Calculated properties

| compound | space group | method | modulus of elasticity in shear [GPa] | Young's modulus [GPa] | Poisson's ratio | theoretical density [g/cm3] | bulk modulus [GPa] | universal anisotropy index (5G_V/GR + KV/KR − 6) |
|---|---|---|---|---|---|---|---|---|
| Pt5AlP | P4/mmm, tetragonal | r²SCAN | 81.6 | 220 | 0.35 | 16.4 | 241 | 0.78 |
| Sc3AuIn2 | P4/mmm, tetragonal | r²SCAN | 38.8 | 100 | 0.29 | 7.25 | 81.2 | 1.2 |
| ordered YInSe0.5S1.5 | P3m1, trigonal | r2SCAN+rVV10 | 25.2 | 63.8 | 0.27 | 4.66 | 45.6 | 0.07 |
| Fe2IrPd | P4/mmm, tetragonal | r²SCAN | 92.0 | 240 | 0.31 | 12.6 | 206 | 1.2 |